Ti8N7 (P4_332)
functional: r2SCAN
formation energy: -1.88 eV/atom

Na3PaPu2Se6 (C2/m)
functional: r2SCAN+rVV10
formation energy: -1.70 eV/atom

Y4GaS3 (R-3m)
functional: PBEsol
formation energy: -1.76 eV/atom

LaRu2Ga2B (P4/mmm)
functional: r2SCAN
formation energy: -0.68 eV/atom